First-principles data

Ca₂Ru₂O₇ in I4₁/amd, selenium substitutional on ruthenium (SeRu), 1 in 8 | PBEsol | energy of substitution: 1.3 eV